Simulation summary

r2SCAN+rVV10 predicts that cubic CaO(100) deposited on cubic GaP(100) has a W_sep of 0.896 J/m2, a minimum interfacial distance of 1.95 Å and an interfacial dipole energy of -2.78 eV. r2SCAN+rVV10 with HSE06 band edges gives a Re-on-W substitution in ordered W0.5Mo0.5SeS [P-6m2] an emission FWHM at 300 K for hole capture in charge state 0 of 0.24 eV. GGA-PBEsol gives In6PSb5 [C222] a frequency of the lowest Γ-point optical mode (negative values denote imaginary frequencies) of 36.59 1/cm. r²SCAN predicts that HoZn3 [Pnma] has an rms electron speed at E_F of 0.50 ×10⁶ m/s, an electron–phonon coupling-weighted log-average phonon energy ħω_log of 12 meV, an Allen–Dynes root-mean-square phonon frequency ω_2 of 14 meV, an Eliashberg function moment 2∫ω α²F(ω) dω of 79 meV², a phonon energy at which the cumulative electron-phonon coupling λ(ω) reaches half its total of 11 meV and a ħω_max of 27 meV. r²SCAN predicts that NiW [I41/amd] has a highest magnetic moment on any atom of 0.53 μB, a μ_0M_s of 0.41 T, a magnitude of the spin polarisation P at the Fermi energy of 56 % and an E(lowest non-FM order) − E(FM) of 21.5 meV per magnetic atom. r²SCAN gives InLa2Rh5Zn2 [P4/mbm] a lanthanum 5d density of states at the Fermi energy per eV per lanthanum atom of 0.36, a lanthanum 4f density of states at the Fermi energy per eV per lanthanum atom of 0.055, a rhodium 4d density of states at the Fermi energy per eV per rhodium atom of 0.51, a zinc 3d density of states at the Fermi energy per eV per zinc atom of 0.012, an indium 5s density of states at the Fermi energy per eV per indium atom of 0.061 and an indium 5p density of states at the Fermi energy per eV per indium atom of 0.52. r²SCAN predicts that Ba2Pd5Ag5 [Pmmm] has a real part of the dielectric function at 633 nm of -0.44 and an imaginary dielectric function ε_2(633 nm) of 23. r2SCAN+rVV10 gives MnScInSe3 [P21/m] a mean atomic volume of 25.4 Å3/atom. r²SCAN predicts that CuO12Sr4W2Zn [P4/m] has a bulk/shear modulus ratio of 3.23, a speed of sound (longitudinal) of 5.48 km/s, a transverse wave speed c_T of 2.57 km/s, an average speed of sound of 2.89 km/s, a θ_D of 371 K and a minimum phonon thermal conductivity of 1.1 W/(m K). r²SCAN predicts that BiCdO3 [R3] has an energy offset between the first and second valence bands of 0.96 eV. r²SCAN gives TaVMoRu [P4mm] a Ta-site V_zz of 2.62 ×10²¹ V/m², an asymmetry parameter of the electric field gradient at Ta of 0.00, a size of the Ta NMR quadrupolar coupling C_Q of 201 MHz, a highest nuclear quadrupole resonance frequency of tantalum of 43.0 MHz, a V-site V_zz of -0.49 ×10²¹ V/m² and an asymmetry parameter of the electric field gradient at V of 0.00. r2SCAN+rVV10 with HSE06 band edges predicts that a Te monovacancy in Cs2Te2 [Pbam] (at the chemical potential limit most favorable to the defect) has a defect formation energy at mid-gap of 0.63 eV.